Calculated properties

crystal, space group, method, result
InAsSTe2, "Imm2, No. 44", MACE-MPA-0 (machine-learned potential), unit-cell volume 571.2 Å³; number of atoms in the cell 20
chalcopyrite copper aluminium diselenide, -, GGA-PBE, unit cell volume (16 atoms) 357.5 Å³
hafnium magnesium carbide (Hf2Mg2C), "R-3m, No. 166", GGA-PBEsol, "volume of the unit cell (hexagonal axes, 15 atoms) 291.3 Å³"
GeSn2SiO8, "P2/m, No. 10", r²SCAN, volume of the unit cell 123.1 Å³; number of formula units Z 1; volume per atom 10.26 Å³
intermetallic Mg8GaSn2, "C2/m, No. 12", r²SCAN, unit-cell volume 491.0 Å³; number of formula units Z 2
Cs5AsS4F2, Amm2, r2SCAN+rVV10, conventional cell volume 835.4 Å³; number of formula units Z 2
intermetallic Ni3AuSn2, "P6/mmm, No. 191", r²SCAN, volume of the conventional unit cell 99.73 Å³; number of formula units Z 1; volume per atom 16.62 Å³
barium palladium silicide (BaPd2Si), "R-3m, No. 166", SevenNet-l3i5 (machine-learned potential), "unit cell volume (hexagonal axes, 12 atoms) 283.6 Å³; volume per atom 23.63 Å³"
In2PSb, "P-4m2, No. 115", MACE-MPA-0 (machine-learned potential), volume of the conventional unit cell 124.8 Å³; number of formula units Z 1; volume per atom 31.19 Å³
sodium lanthanum hafnium oxide (NaLaHf2O6), "I-42m, No. 121", GGA-PBEsol, unit cell volume (Z = 2) 259.9 Å³
hydrogen bromide phase III, -, rev-vdW-DF2, cell volume V 178.1 Å³; number of formula units Z 4; volume per atom 22.27 Å³
half-Heusler ScAuSn, F-43m, rSCAN, cell volume V (12 atoms) 270.6 Å³; volume per atom 22.55 Å³